DFT results

DFT-r2SCAN predicts that CuTh2AsN2 (space group #194) (temperature: 300) has a share of the heat-carrying phonons' scattering that is by four-phonon collisions at 300 K by the Boltzmann equation in r2SCAN of 17 % and a free path beyond which half of the heat is carried at 300 K by the Boltzmann equation in r2SCAN of 11.5 nm.